{"formula": "In2Se2S", "sg": "C2/m, monoclinic", "xc": "r²SCAN+rVV10", "exfoliation energy (E_exf) [meV/Å²]": 16.1, "exfoliation energy per atom [meV per atom]": 43, "ionization potential (IP) of the isolated layer [eV]": 6.46, "χ (monolayer) [eV]": 4.52}
{"formula": "BaTe2F10", "sg": "C2/c, monoclinic", "case": "conduction electrons", "xc": "HSE06+SOC", "S at carrier concentration 1e+18 cm⁻³ and T = 300 K [μV K⁻¹]": -599, "S at carrier concentration 1e+19 cm⁻³ and T = 300 K [μV K⁻¹]": -402, "S at carrier concentration 1e+20 cm⁻³ and T = 300 K [μV K⁻¹]": -210, "S at carrier concentration 1e+21 cm⁻³ and T = 300 K [μV K⁻¹]": -51}
{"formula": "V6InGa", "sg": "P4/mmm, tetragonal", "xc": "r²SCAN", "calculated Eg (direct) [eV]": 0.27, "calculated band gap in the presence of spin-orbit coupling [eV]": 0.27}
{"formula": "KLuSiS4", "sg": "P21", "xc": "r²SCAN", "zz component of the K electric-field-gradient tensor in its principal axis system [×10²¹ V/m²]": 0.88, "EFG asymmetry (K)": 0.53, "K quadrupolar coupling constant CQ (absolute value) [MHz]": 1.29, "highest NQR transition frequency for K [MHz]": 0.673, "zz component of the Lu electric-field-gradient tensor in its principal axis system [×10²¹ V/m²]": 9.32, "EFG asymmetry (Lu)": 0.72}